DFT results

Calculations on LaLuO3 in P3m1 (uniaxially strained by -0.75% along [11-20]) with AM05 yield a calculated band gap Eg of 4.06 eV. In experiments on unstrained LaLuO3 (perovskite, Pnma), the optical gap is 5.6 eV.
With r2SCANh, we obtain for K2LaSbTe3S in Pm a calculated band gap Eg of 2.06 eV.